First-principles data

The neutral carbon vacancy in Ti6GaC4 (Cmcm, No. 63) (8f (0, 0.36, 0.04), under carbon-rich growth conditions) was studied in DFT-r2SCAN, where its formation energy of the unrelaxed defect equals 2.52 eV and its ΔM_net equals 0.0 Bohr magnetons.
V3O5F (Amm2, No. 38) was studied in r²SCAN+U, where its electric field gradient V_zz at F equals -8.09 ×10²¹ V/m² and its EFG asymmetry parameter η at the F site equals 0.36.
Within DFT-r2SCAN, VSn2 (Fddd, No. 70) is found to have a mass per unit volume of 7.71 g/cm^3.
In0.5625Ga0.4375P/GaAs0.5625P0.4375 on GaAs(001) was studied in HSE06 + SOC, where its ΔE_c (GaAs0.5625P0.4375 relative to In0.5625Ga0.4375P) equals 0.139 eV, its ΔE_v (In0.5625Ga0.4375P relative to GaAs0.5625P0.4375) equals -0.303 eV, its computed energy gap of In0.5625Ga0.4375P equals 1.84 eV and its computed energy gap of GaAs0.5625P0.4375 equals 1.67 eV.
SrZn12 (I4/mmm, No. 139) was studied in DFT-r2SCAN, where its electric field gradient V_zz at Sr equals 1.70 ×10²¹ V/m², its EFG asymmetry parameter η at the Sr site equals 0.00, its absolute value of eQV_zz/h at the strontium nucleus equals 12.6 MHz and its position of the highest-frequency peak in the strontium NQR spectrum equals 2.10 MHz.
Within r²SCAN+rVV10 shifted to the HSE06 gap, C28H24Cd2N6O12 (P-1) is found to have a refractive index at 589 nm in a direction 26° from the a axis of 1.56, a refractive index at 589 nm at 14° to the c axis of 1.97 and a refractive index for 589 nm light polarised at an angle of 43° to the b-axis of 2.18.
Within r²SCAN with HSE06 band edges, substitutional nitrogen on the phosphorus site in β-cadmium diphosphide (8b site (0.02, 0.02, 0.63), under growth conditions most favorable to the defect) is found to have a defect formation enthalpy with the Fermi energy at midgap of 1.80 eV.
Within DFT-r2SCAN, YIr2In7 (I4/mmm, No. 139) is found to have a density of states at the Fermi level of 0.47 per eV per atom.